r2SCAN meta-GGA predicts that Mg<sub>2</sub>Zn<sub>2</sub>SiGeS<sub>8</sub> (space group C2/m) has a cell volume of 537.8 Å³ and a number of formula units Z of 2.